DFT results

We ran r2SCAN + spin-orbit coupling on Co2CrGa (Fm-3m) and found that its magnetic polarization J (spin only) is 0.79 T. When it is measured, the saturation moment per atom is 0.752 μB (at 4.2 or 5 K).
We ran r2SCAN + spin-orbit coupling on Ni2Pd8Ag (C2/m) and found that its magnetic polarization J (spin only) is 0.33 T.
When La3VN5 (I4/mcm) is calculated with r2SCAN + spin-orbit coupling, the magnetic polarization J (spin only) is 0.08 T.
When CeCo9Si4 (I4/mcm) is calculated with r2SCAN + spin-orbit coupling, the magnetic polarization J (spin only) is 0.74 T.
We ran r2SCAN + spin-orbit coupling on SrCoZn (Imma) and found that its magnetic polarization J (spin only) is 0.23 T.
We ran r2SCAN + spin-orbit coupling on Co5Al (Cmmm) and found that its magnetic polarization J (spin only) is 1.42 T.
When Lu4Os7Ge6 (Im-3m) is calculated with r2SCAN + spin-orbit coupling, the magnetic polarization J (spin only) is 0.07 T.
We ran r2SCAN + spin-orbit coupling on FeCoIr2 (I-4m2) and found that its magnetic polarization J (spin only) is 1.07 T.